Computed values

compound; symmetry; method; unit cell volume (Z = 2) [Å³]
Zn2ScPN4; I-4; MACE-MPA-0 (machine-learned potential); 185.1